Simulation summary

triclinic ZrHf3O8 (P-1), substitutional Nb on the Zr site; r²SCAN with HSE06 band edges; acceptor level (0/-) above Ev 4.27 eV
amorphous La2Hf2O7, substitutional Zr on the Hf site, mean over sites; HSE06 (remark: this method failed its lab check; a learned potential made the glass); acceptor level (0/-) above Ev 4.83 eV; acceptor level (0/-) below Ec 0.50 eV
Y2ZnSe4 (Fd-3m), Zr on Y's site; DD-RSH-CAM; donor level (+/0) above Ev 1.42 eV; donor level (+/0) below Ec 0.01 eV
cubic Ga4Sb3As (P-43m), substitutional C on the Sb site; r²SCAN+rVV10 with HSE06 band edges; acceptor level (0/-) above Ev 0.02 eV; acceptor level (0/-) below Ec 0.45 eV
orthorhombic Ca3SrGe2 (Pmc21), interstitial Ca; HSE06 (remark: further charges may be stable); double donor level (2+/+) above Ev 0.79 eV; double donor level (2+/+) below Ec 0.03 eV; donor level (+/0) above Ev 0.82 eV; donor level (+/0) below Ec 0.00 eV
orthorhombic WLu2O6 (P212121), vacant W site; HSE06; transition level (+/-) above Ev 1.91 eV; transition level (+/-) below Ec 3.06 eV; transition level (3-/4-) above Ev 2.77 eV; transition level (3-/4-) below Ec 2.20 eV; transition level (4-/6-) above Ev 3.48 eV; transition level (4-/6-) below Ec 1.48 eV
alpha-silicon nitride (P31c), Zn interstitial; DD-RSH-CAM; double donor level (2+/+) above Ev 3.51 eV; double donor level (2+/+) below Ec 3.79 eV; donor level (+/0) above Ev 4.26 eV; donor level (+/0) below Ec 3.03 eV
monoclinic calcium pyrovanadate (Ca2V2O7) (C2/m), substitutional Ni on the vanadium site; r²SCAN with HSE06 band edges; donor level (+/0) above Ev 1.29 eV; donor level (+/0) below Ec 3.49 eV; acceptor level (0/-) above Ev 2.07 eV; acceptor level (0/-) below Ec 2.71 eV
chalcostibite CuSbS2 (Pnma), interstitial S; HSE06 (remark: further charges may be stable); transition level (0/2-) above Ev 1.02 eV; transition level (0/2-) below Ec 0.60 eV
orthorhombic ScCuSrSe2S (Cmcm), vacant Se site; DD-RSH-CAM (remark: further charges may be stable); double donor level (2+/+) above Ev 1.14 eV; double donor level (2+/+) below Ec 0.87 eV; donor level (+/0) above Ev 1.41 eV; donor level (+/0) below Ec 0.60 eV
zincblende gallium arsenide (F-43m), complex formed by an As-on-Ga antisite defect and substitutional Sn on the Ga site; HSE06; triple donor level (3+/2+) above Ev 0.23 eV; triple donor level (3+/2+) below Ec 1.12 eV; double donor level (2+/+) above Ev 0.59 eV; double donor level (2+/+) below Ec 0.76 eV; donor level (+/0) above Ev 1.33 eV; donor level (+/0) below Ec 0.02 eV
foordite tin niobate, interstitial Nb; HSE06; transition level (5+/3+) above Ev 1.44 eV; transition level (5+/3+) below Ec 1.06 eV; triple donor level (3+/2+) above Ev 1.92 eV; triple donor level (3+/2+) below Ec 0.58 eV; double donor level (2+/+) above Ev 1.97 eV; double donor level (2+/+) below Ec 0.53 eV